DFT-r2SCAN predicts that RbVO2(SeO4)·3H2O (P2_1) has an average Bader volume per Rb atom of 25.8 Å^3, an average Bader volume per V atom of 6.7 Å^3, an average Bader volume per H atom of 1.9 Å^3, an average Bader volume per Se atom of 8.2 Å^3 and an average Bader volume per O atom of 16.7 Å^3.

DFT-r2SCAN gives VCo2Ni (R-3m) an average Bader volume per V atom of 9.1 Å^3, an average Bader volume per Co atom of 11.4 Å^3 and an average Bader volume per Ni atom of 11.6 Å^3.

DFT-r2SCAN predicts that NaBaPdH3 (P63/mmc) has an average Bader volume per Na atom of 9.6 Å^3, an average Bader volume per Ba atom of 27.7 Å^3, an average Bader volume per Pd atom of 25.7 Å^3 and an average Bader volume per H atom of 11.2 Å^3.

DFT-r2SCAN gives Sc2Ni3Ru (R-3m) an average Bader volume per Sc atom of 10.7 Å^3, an average Bader volume per Ni atom of 14.4 Å^3 and an average Bader volume per Ru atom of 19.7 Å^3.